β-Ga2Se3, point defect P_Ga (site 2 of 2), substitution level 1/12 / PET-OMat-S (machine-learned potential) / substitution energy E_sub: 2.17 eV